DFT results

YHfRh2 (P4/mmm) | DFT (r2SCAN) | colour CIELAB (L*) 70 | colour CIELAB (a*) 2 | colour CIELAB (b*) 4 | colour CIELAB (C*) 4